Task: estimate the MACE-MPA-0+D3(BJ) (machine-learned potential) result for tetragonal Rb2SI4 (space group I4/mmm, No. 139).
Answer: unit-cell volume 648.4 Å³ and number of atoms in the cell 14

Q: What does r2SCAN+rVV10 give for rhombohedral MgCdTeSe (space group R3m, No. 160)?
A: The unit-cell volume (hexagonal axes) is 364.6 Å³ and the number of formula units Z is 3.

Task: estimate the r2SCAN+rVV10 result for hexagonal Gd2Ni3Si (space group P6_3/mmc, No. 194).
Answer: unit-cell volume 185.5 Å³, number of formula units Z 2 and volume per atom 15.46 Å³

Task: estimate the r2SCAN+U result for monoclinic SrBiCoRuO6 (space group Pc, No. 7).
Answer: unit-cell volume 248.2 Å³ and number of formula units Z 2

Q: What does PBEsol give for rhombohedral TiTaC2 (space group R-3m, No. 166)?
A: The unit-cell volume (hexagonal axes) is 125.3 Å³ and the number of formula units Z is 3.

Q: What does HSE06 give for Li2CuAsS4 (space group I-42m)?
A: The unit-cell volume (16 atoms) is 310.7 Å³.

Task: estimate the OFR2 result for trigonal SrLaAg2Sb2 (space group P-3m1, No. 164).
Answer: unit-cell volume 162.1 Å³ and number of formula units Z 1

Q: What does r2SCAN+rVV10 give for orthorhombic AgMn4AsTe3 (space group Pmm2, No. 25)?
A: The unit-cell volume is 232.3 Å³, the number of formula units Z is 1 and the volume per atom is 25.81 Å³.

Q: What does r2SCAN give for BeZn4S4Se (space group Imm2)?
A: The unit-cell volume is 381.5 Å³, the number of atoms in the cell is 20 and the volume per atom is 19.07 Å³.

Q: What does r2SCAN give for tetragonal Au2AgIn (space group I4/mmm, No. 139)?
A: The unit-cell volume is 147.4 Å³, the number of atoms in the cell is 8 and the volume per atom is 18.42 Å³.

Task: estimate the MACE-MPA-0 (machine-learned potential) result for tetragonal Cs2TaCl4I2 (space group I4/mmm, No. 139).
Answer: unit-cell volume 681.7 Å³ and number of formula units Z 2

Q: What does PET-OMat-S (machine-learned potential) give for orthorhombic MgNi2 (space group Pnma, No. 62)?
A: The unit-cell volume (Z = 4) is 151.9 Å³ and the volume per atom is 12.66 Å³.

Q: What does LDA give for MgS2 (space group Pa-3)?
A: The unit-cell volume is 219.9 Å³ and the number of atoms in the cell is 12.

Task: estimate the r2SCAN+D3(BJ) result for triclinic Bi2Sb4Se9 (space group P-1, No. 2).
Answer: unit-cell volume (Z = 1) 416.8 Å³

Q: What does r2SCAN give for tetragonal PdPb7 (space group I4/m, No. 87)?
A: The unit-cell volume (Z = 4) is 934.7 Å³.

Q: What does MS-PBEl give for RhAl5 (space group P-3m1)?
A: The unit-cell volume (6 atoms) is 94.43 Å³.